Calculated properties

Cd2TiO4 (Pbam) / HSE06 hybrid DFT / total magnetic moment 0.00 μB/formula unit